Calculated properties

compound; space group; case; measured; method; result
SnGa4Ba4Se12; P-42_1c; -; band gap = 2.16 eV (tetragonal); HSE06; "calculated smallest valence-to-conduction band separation at the same k-point 2.43 eV; calculated E_gap with SO coupling 2.29 eV; calculated SOC-corrected minimum direct gap 2.29 eV"
Al5AgSe8; P-42m; electrons in the conduction band; -; r2SCAN + SOC; "Seebeck coefficient S at T = 600 K and doping concentration 1e+18 cm⁻³ -516 uV/K; Seebeck coefficient S at T = 600 K and doping concentration 1e+19 cm⁻³ -328 uV/K; Seebeck coefficient S at T = 600 K and doping concentration 1e+20 cm⁻³ -175 uV/K; Seebeck coefficient S at T = 600 K and doping concentration 1e+21 cm⁻³ -78 uV/K"